First-principles data

crystal, space group, method, result
Mn2GeO4, Pnma, r2SCAN+U, average on-site IFC (Mn) 135 N/m; average on-site IFC (Ge) 572 N/m; average on-site IFC (O) 216 N/m
VPt8, I4/mmm, r2SCAN, average on-site IFC (V) 99 N/m; average on-site IFC (Pt) 192 N/m
Ba4Hf3O10, I4/mmm, r2SCAN, average on-site IFC (Ba) 101 N/m; average on-site IFC (Hf) 364 N/m; average on-site IFC (O) 159 N/m
YNbO4, I4_1/amd, r2SCAN, average on-site IFC (Y) 193 N/m; average on-site IFC (Nb) 760 N/m; average on-site IFC (O) 228 N/m
BaAg2GeTe3Se, P1, r2SCAN+rVV10, average on-site IFC (Ag) 48 N/m; average on-site IFC (Ba) 50 N/m; average on-site IFC (Ge) 177 N/m; average on-site IFC (Te) 93 N/m; average on-site IFC (Se) 95 N/m
Ca2Bi, I4/mmm, r2SCAN+rVV10, average on-site IFC (Ca) 56 N/m; average on-site IFC (Bi) 64 N/m
CsCr(CO3)2, R-3, r2SCAN+U, average on-site IFC (Cs) 38 N/m; average on-site IFC (Cr) 363 N/m; average on-site IFC (C) 872 N/m; average on-site IFC (O) 406 N/m
Ag2GeTe3, Cmc2_1, r2SCAN+rVV10, average on-site IFC (Ag) 53 N/m; average on-site IFC (Ge) 148 N/m; average on-site IFC (Te) 109 N/m